Computed values

When La3NpO7 (space group P-1) is calculated with r²SCAN shifted to the HSE06 gap, the long-wavelength index of refraction is 1.99, the ε_inf is 3.94, the n(589 nm) is 2.02, the birefringence Δn at long wavelengths is 0.064, the Δn at 589 nm is 0.061 and the Abbe number is 36.
We ran hybrid DFT (HSE06) on hexagonal KLiCdH4 (space group P63) and found that its calculated Eg (direct) is 5.21 eV and its calculated energy gap including spin-orbit interaction is 5.09 eV.
We ran r²SCAN, harmonic on hexagonal TiVB4 (space group P6/mmm) and found that its lowest zone-center optical phonon frequency from r2SCAN (imaginary modes shown as negative) is 280 cm⁻¹, its r2SCAN maximum zone-center phonon frequency without the nonanalytic correction is 918 cm⁻¹, its DFT (r2SCAN) frequency of the lowest-lying period-doubling lattice mode (imaginary taken as negative) is 179 cm⁻¹, its r2SCAN most negative phonon frequency (0 if no imaginary modes) is 0 cm⁻¹, its maximum phonon frequency (r2SCAN) is 938 cm⁻¹ and its r2SCAN phonon frequency averaged over all modes is 548 cm⁻¹.
We ran DFT (r2SCAN) on the (110) surface of Co21Ga2B6 (space group Fm-3m) (ending in 5 Co over 2 B and, on the other side, ending in Co7Ga2B2 over Co) and found that its averaged surface energy E_surf is 2.49 J/m^2 and its mean tensile surface stress τ (in-plane average) is 1.8 N/m.